Calculated properties

At the DFT-r2SCAN level, CaCuLaPd (Amm2, orthorhombic) shows a modulus of rigidity of 19.4 GPa, a Young's modulus (Y) of 51.8 GPa, a Poisson's ratio of 0.34, a ρ of 5.91 g/cm^3, a hydrostatic bulk modulus of 52.2 GPa and a universal anisotropic index of 0.26.
According to DFT-r2SCAN, TiRuAs (Ima2) has a modulus of rigidity of 76.2 GPa, a Young's modulus (Y) of 203 GPa, a Poisson's ratio of 0.33, a ρ of 8.36 g/cm^3, a hydrostatic bulk modulus of 199 GPa and a universal anisotropic index of 0.11.
At the DFT-r2SCAN level, Cu2Ga4PdSr (R-3m, rhombohedral) shows a modulus of rigidity of 35.9 GPa, a Young's modulus (Y) of 92.9 GPa, a Poisson's ratio of 0.30, a ρ of 6.92 g/cm^3, a hydrostatic bulk modulus of 74.4 GPa and a universal anisotropic index of 1.9.
At the DFT-r2SCAN level, BrIZr (P31m, trigonal) shows a modulus of rigidity of 10 GPa and a Young's modulus (Y) of 25 GPa.